## Hf$_2$Zr$_3$Pt$_3$B (space group P6$_3$/mcm, No. 193)
r2SCAN+rVV10 results
density: 12.76 g/cm^3
ΔE vs. competing phases: 59 meV atom⁻¹
atomization energy per atom: 7.16 eV per atom
density of states at the Fermi level: 0.77 per eV per atom

## Y2ZnH2 (space group I4/mmm)
PBEsol results
density: 5.21 g/cm^3
density of states at the Fermi level: 0.37 per eV per atom